First-principles data

r²SCAN predicts that HfNbAl6 (P4/mmm) has a partial DOS of Hf 5d states at E_F per eV and Hf atom of 0.52, a partial DOS of Nb 4d states at E_F per eV and Nb atom of 0.67 and a partial DOS of Al 3p states at E_F per eV and Al atom of 0.076.
HSE06 predicts that the (102) surface of alpha-AgSbS2 (C2/c) (ending in S over S and Ag2Sb2, from the bulk band edges) has a surface EA of 3.93 eV.